First-principles data

At the r2SCAN+rVV10 level, Ba$_2$ZnBi$_3$ [Pmm2, No. 25] shows a plasma energy of 2.85 eV, a r.m.s. Fermi speed of 4.63 ×10⁵ m/s, a ρ$_{0λ}$ product of 30.5 ×10⁻¹⁶ Ω m², a lowest free-carrier plasma energy of 1.95 eV, a maximum plasma energy ħω_p of 3.67 eV and a product of bulk resistivity and mean free path (ρ$_{0λ}$) along the optimal axis of 21.4 ×10⁻¹⁶ Ω m².